With r2SCAN+rVV10, we obtain for strontium beryllium oxide (SrBe3O4) [P-62c] a lowest zone-centre optical mode frequency of 97 cm⁻¹ and a wavenumber of the highest vibrational mode at the Brillouin zone center with TO–LO splitting of 1116 cm⁻¹.
Calculations on elpasolite (dipotassium sodium hexafluoroaluminate) with r2SCAN+rVV10 yield a lowest zone-centre optical mode frequency of 68 cm⁻¹ and a wavenumber of the highest vibrational mode at the Brillouin zone center with TO–LO splitting of 675 cm⁻¹.
Calculations on BiPS4 (bismuth thiophosphate) [P-1] with r2SCAN+D4 yield a lowest zone-centre optical mode frequency of 43 cm⁻¹ and a wavenumber of the highest vibrational mode at the Brillouin zone center with TO–LO splitting of 609 cm⁻¹.
With r2SCAN+rVV10, we obtain for K3Ag2Cl5 [Imm2] a lowest zone-centre optical mode frequency of 28 cm⁻¹, a wavenumber of the highest vibrational mode at the Brillouin zone center with TO–LO splitting of 223 cm⁻¹ and an average polar-mode frequency ⟨ω⟩ of 65 cm⁻¹.
Calculations on calcium zinc silicide (CaZnSi2) [Cmcm] with DFT-LDA yield a lowest zone-centre optical mode frequency of -30 cm⁻¹ and an ω_max(Γ) without LO-TO splitting of 483 cm⁻¹.
With r2SCAN+rVV10, we obtain for Ge2OsRuSi [Pbcn] a lowest zone-centre optical mode frequency of 75 cm⁻¹, a wavenumber of the highest vibrational mode at the Brillouin zone center with TO–LO splitting of 471 cm⁻¹ and an average polar-mode frequency ⟨ω⟩ of 101 cm⁻¹.
Calculations on O9Te4 [R-3] with r2SCAN+rVV10 yield a lowest zone-centre optical mode frequency of 68 cm⁻¹, a wavenumber of the highest vibrational mode at the Brillouin zone center with TO–LO splitting of 810 cm⁻¹ and a minimum eigenvalue of the static dielectric tensor of 6.64.
With r2SCAN+rVV10, we obtain for cesium lithium silver telluride (Cs3LiAg2Te3) [Pmmn] a lowest zone-centre optical mode frequency of 28 cm⁻¹ and a wavenumber of the highest vibrational mode at the Brillouin zone center with TO–LO splitting of 282 cm⁻¹.